{"formula": "cubic Cu1 Rh1 Ru1 Zr1", "sg": "F-43m", "xc": "LDA", "conventional cell volume [Å³]": 228.6, "number of atoms in the cell": 16}
{"formula": "monoclinic Al2 In3 N6 Sc1", "sg": "Cm", "xc": "PET-OMat-S (machine-learned potential)", "cell volume (24 atoms) [Å³]": 333.0}
{"formula": "rock-salt lead selenide", "xc": "MACE-MPA-0 (machine-learned potential)", "unit cell volume (8 atoms) [Å³]": 241.7}
{"formula": "tetragonal Fe1 Ni1 Rh1", "sg": "I4mm", "xc": "r²SCAN", "unit cell volume [Å³]": 74.88, "number of atoms in the cell": 6, "volume per atom [Å³]": 12.48}
{"formula": "cubic nickel monosilicide", "sg": "Fm-3m", "xc": "r²SCAN", "unit cell volume [Å³]": 104.1, "number of atoms in the cell": 8}
{"formula": "monoclinic H1 O4 V2", "sg": "P2_1/m", "xc": "r2SCAN+U", "unit cell volume (Z = 2) [Å³]": 128.2}
{"formula": "rhombohedral Cd1 Li4 N2", "sg": "R3m", "xc": "r2SCAN+rVV10", "volume of the conventional unit cell (hexagonal axes) [Å³]": 200.6, "number of formula units Z": 3}
{"formula": "orthorhombic Co1 Fe1 Ni1 Pt1", "sg": "Pmmm", "xc": "SevenNet-l3i5 (machine-learned potential)", "unit-cell volume (Z = 1) [Å³]": 49.03}
{"formula": "Cu2GeS3", "sg": "Imm2", "xc": "r2SCAN+rVV10", "cell volume (Z = 2) [Å³]": 216.9, "volume per atom [Å³]": 18.08}
{"formula": "Ag5CuSn2", "sg": "Pmm2", "xc": "GGA-PBE", "unit cell volume (Z = 1) [Å³]": 149.4}
{"formula": "hexagonal germania", "sg": "P6_3/mmc", "xc": "GGA-PBEsol", "volume of the conventional unit cell (Z = 4) [Å³]": 257.5, "volume per atom [Å³]": 21.46}
{"formula": "monoclinic Al3 B2 N6 Y1", "sg": "Cm", "xc": "LDA", "volume of the conventional unit cell (Z = 2) [Å³]": 247.3}
{"formula": "rhombohedral Lu1 O12 P3 Sr3", "sg": "R3c", "xc": "r²SCAN", "unit cell volume (hexagonal axes, 114 atoms) [Å³]": 1622}
{"formula": "Au3Cu", "sg": "R-3m", "xc": "r²SCAN", "unit cell volume (hexagonal axes) [Å³]": 194.9, "number of atoms in the cell": 12, "volume per atom [Å³]": 16.24}
{"formula": "triclinic Gd9 O28 Ta1 Ti6", "sg": "P1", "xc": "r²SCAN", "volume of the conventional unit cell (Z = 1) [Å³]": 551.3}
{"formula": "tetragonal Ge2 Sb1 Sn1", "sg": "I4_1/a", "xc": "r2SCAN+rVV10", "unit cell volume (64 atoms) [Å³]": 1794}
{"formula": "trigonal Al1 C1 N1 Si1", "sg": "P3m1", "xc": "r²SCAN", "unit cell volume (Z = 1) [Å³]": 41.49}
{"formula": "monoclinic Hg2 Mg3 S1 Se2 Te2", "sg": "Pm", "xc": "GGA-PBEsol", "cell volume V [Å³]": 581.2, "number of formula units Z": 2}
{"formula": "rhombohedral Bi1 I1 Sr2", "sg": "R-3m", "xc": "r2SCAN+rVV10", "volume of the unit cell (hexagonal axes, Z = 3) [Å³]": 483.2, "volume per atom [Å³]": 40.27}
{"formula": "hexagonal Mo3 S8 Ta1", "sg": "P-6m2", "xc": "optB88-vdW", "volume of the conventional unit cell [Å³]": 225.7, "number of atoms in the cell": 12}
{"formula": "monoclinic Se3 Te5 W4", "sg": "Pm", "xc": "PBE+D3(BJ)", "unit cell volume [Å³]": 275.7, "number of formula units Z": 1}
{"formula": "monoclinic lutetium pyrogermanate", "sg": "C2/m", "xc": "r²SCAN", "unit-cell volume (Z = 2) [Å³]": 298.5}
{"formula": "BaUO4", "sg": "Pbcm", "xc": "r²SCAN", "cell volume V (24 atoms) [Å³]": 389.5}
{"formula": "SrH4N2", "sg": "I41/amd", "xc": "SevenNet-0 (machine-learned potential)", "volume of the unit cell (Z = 4) [Å³]": 345.9}